intermetallic Sr4PtAg [P4/mmm] / r²SCAN / luminous transmittance T_lum for a 10 nm thin film 54 % / width of the energy range where the principal components of Re ε differ in sign 0.00 eV / absorptive part ε2 of the interband dielectric function averaged from 800 to 2500 nm 24
Ba2SrSi6 (barium strontium silicide) [P6/mmm] / r²SCAN / luminous transmittance T_lum for a 10 nm thin film 67 % / width of the energy range where the principal components of Re ε differ in sign 0.02 eV / absorptive part ε2 of the interband dielectric function averaged from 800 to 2500 nm 26
BaSrGa2 [P4/mmm] / r²SCAN / luminous transmittance T_lum for a 10 nm thin film 32 % / width of the energy range where the principal components of Re ε differ in sign 0.00 eV / absorptive part ε2 of the interband dielectric function averaged from 800 to 2500 nm 23
KB6 [Pm-3m] / r²SCAN / luminous transmittance T_lum for a 10 nm thin film 96 % / absorptive part ε2 of the interband dielectric function averaged from 800 to 2500 nm 7.7
TaS3 (tantalum sulfide) [C2/m] / r2SCAN+rVV10 / luminous transmittance T_lum for a 10 nm thin film 59 % / width of the energy range where the principal components of Re ε differ in sign 0.63 eV / absorptive part ε2 of the interband dielectric function averaged from 800 to 2500 nm 2.3
YSc3Zr2N6 (yttrium scandium zirconium nitride) [C2/m] / r²SCAN / luminous transmittance T_lum for a 10 nm thin film 93 % / width of the energy range where the principal components of Re ε differ in sign 0.00 eV / absorptive part ε2 of the interband dielectric function averaged from 800 to 2500 nm 2.4
CuNiTe2 [P-4m2] / r2SCAN+rVV10 / luminous transmittance T_lum for a 10 nm thin film 57 % / width of the energy range where the principal components of Re ε differ in sign 0.00 eV / absorptive part ε2 of the interband dielectric function averaged from 800 to 2500 nm 23
intermetallic Sr2Au [Pnma] / r²SCAN / luminous transmittance T_lum for a 10 nm thin film 44 % / width of the energy range where the principal components of Re ε differ in sign 0.00 eV / absorptive part ε2 of the interband dielectric function averaged from 800 to 2500 nm 28
RbK2(CO3)2 [R-3m] / r²SCAN / luminous transmittance T_lum for a 10 nm thin film 95 % / width of the energy range where the principal components of Re ε differ in sign 0.10 eV / absorptive part ε2 of the interband dielectric function averaged from 800 to 2500 nm 0.08
La6O5N [C2/m] / r²SCAN / luminous transmittance T_lum for a 10 nm thin film 82 % / width of the energy range where the principal components of Re ε differ in sign 0.00 eV / absorptive part ε2 of the interband dielectric function averaged from 800 to 2500 nm 1.1
Sr2CeBiO6 (strontium cerium bismuth oxide) [P2_1/c] / r²SCAN / luminous transmittance T_lum for a 10 nm thin film 76 % / width of the energy range where the principal components of Re ε differ in sign 0.00 eV / absorptive part ε2 of the interband dielectric function averaged from 800 to 2500 nm 0.39
Sr3GaAlGe2 (strontium gallium aluminum germanide) [Imm2] / r²SCAN / luminous transmittance T_lum for a 10 nm thin film 28 % / width of the energy range where the principal components of Re ε differ in sign 0.47 eV / absorptive part ε2 of the interband dielectric function averaged from 800 to 2500 nm 7.5